- CdAl4Sb4S (space group R3m, No. 160), temperature: 300 K: r²SCAN+rVV10 median free path (heat carriers) 93 nm, median speed (heat carriers) 2.2 km/s, median lifetime (heat carriers) 45 ps